DFT results

| Crystal | Symmetry | Method | Result |
|---|---|---|---|
| cubic GeC2As4 | Pn-3m, No. 224 | PBEsol | volume of the unit cell 1031 Å³; number of formula units Z 2 |
| rhombohedral Y2CSe | R-3m, No. 166 | PBEsol | volume of the unit cell (hexagonal axes) 233.0 Å³; number of formula units Z 3 |
| trigonal WTaCN | P3m1, No. 156 | LDA | volume of the unit cell 41.57 Å³; number of atoms in the cell 4; volume per atom 10.39 Å³ |
| SnSi7 | Amm2 | LDA | volume of the unit cell 336.4 Å³; number of formula units Z 2; volume per atom 21.02 Å³ |